## LuBiO3 [R3c]
r2SCAN results
κL along the highest-κ direction at 300 K (r2SCAN, BTE): 3.50 W/m-K